Simulation summary

DFT (PBEsol) run on La₃Bi₂Te (lanthanum bismuth telluride) (Immm) finished: resistivity at 300 K of a square wire 8 nm wide, with spin-orbit coupling = 46.0 μΩ cm
r2SCAN+rVV10 run on K₃Nd(C₂O₄)₃·3H₂O (P-1) finished: electrons per atom (filled shells, C 2p) = 1.9, band centre from the valence band top (filled shells, C 2p) = -6.22 eV, electrons per atom (filled shells, O 2p) = 4.8, band centre from the valence band top (filled shells, O 2p) = -3.16 eV
DFT (r2SCAN) run on U₂Co₃Si (uranium cobalt silicide) (P6₃/mmc) finished: largest spin moment within a sphere = 0.90 μB, best other order less best altermagnet = -15 meV per magnetic atom
DFT (r2SCAN) run on NiIrSe₆ (nickel iridium selenide) (P-1) finished: electron density of states mass = 2.1 m_e, effective density of conduction states at 300 K = 7.9e+19 per cm³, distance to the next conduction band of its spin = 0.61 eV, hole mass = 1.6 m_e, hole density of states mass = 2.8 m_e, effective density of valence states at 300 K = 1.2e+20 per cm³